With PBEsol, we obtain for AlGaCdSeS$_2$Te in P1, No. 1 a unit cell volume of 176.6 Å³ and a number of atoms in the cell of 7. Calculations on Al$_6$OsReU$_4$ in P$\bar{3}$m1, No. 164 with PET-OMat-S (machine-learned potential) yield a conventional cell volume of 218.2 Å³, a number of atoms in the cell of 12 and a volume per atom of 18.18 Å³.